First-principles data

compound & symmetry & system & theory & result \\
\hline
KBrCl2 & P63/mmc & on the lattice of RbBrCl2 & DFT (r2SCAN) & lowest optical phonon at the zone centre (negative if imaginary) 11.26 cm⁻¹; mean electronic relative permittivity 2.329; long-wavelength refractive index (mean over directions) 1.526; birefringence (extraordinary less ordinary index) 0.497 \\
NiAs-type ScTe & P63/mmc & +2% biaxial strain in the (11-20) plane & MACE-MPA-0 (machine-learned potential) & lowest optical phonon at the zone centre (negative if imaginary) 102.8 cm⁻¹ \\
YInAl2N4 & #82 & (001) in-plane biaxial strain of +4.5%, no out-of-plane cell relaxation & PET-OMAD-S+D3(BJ) (machine-learned potential) & lowest optical phonon at the zone centre (negative if imaginary) 150.5 cm⁻¹ \\
SrMgCu2Ag2 & #164 & fixed SrMgCu2Zn2 cell & hybrid DFT (HSE06) & lowest optical phonon at the zone centre (negative if imaginary) 51.43 cm⁻¹ \\
Mo3S3Se2Te & #156 & - & PET-OMAD-S+D3(BJ) (machine-learned potential) & lowest optical phonon at the zone centre (negative if imaginary) 29.01 cm⁻¹ \\
Rh7Ga & Fm-3m & on the lattice of Co7Ga & PET-OMat-S (machine-learned potential) & lowest optical phonon at the zone centre (negative if imaginary) 158.3 cm⁻¹ \\
Rb2KTlI4 & #10 & - & DFT (PBEsol) & lowest optical phonon at the zone centre (negative if imaginary) 21.19 cm⁻¹; mean electronic relative permittivity 3.461; long-wavelength refractive index (mean over directions) 1.860 \\
V2AuCu & #99 & - & DFT (PBEsol) & lowest optical phonon at the zone centre (negative if imaginary) 135.4 cm⁻¹; resistivity from phonons at 300 K (in the basal plane) 58.62 μΩ cm; resistivity from phonons at 300 K (along c) 96.39 μΩ cm; electron-phonon coupling constant λ 1.097; electrons' mean free path at 300 K 1.528 nm \\
ordered Au2Te0.5Se2.5 & #87 & fixed Ag4TeSe5 cell & SevenNet-l3i5 (machine-learned potential) & lowest optical phonon at the zone centre (negative if imaginary) -54.24 cm⁻¹ \\
YSc2InN & #123 & uniaxially strained by +0.75% along [110] & DFT (LDA) & lowest optical phonon at the zone centre (negative if imaginary) 112.6 cm⁻¹ \\
Mg4IrCu & I422 & at 10 GPa & vdW-DF-cx & lowest optical phonon at the zone centre (negative if imaginary) 138.4 cm⁻¹ \\
ordered Ca0.5Sr0.5F & #166 & - & hybrid DFT (HSE06) & lowest optical phonon at the zone centre (negative if imaginary) 90.75 cm⁻¹ \\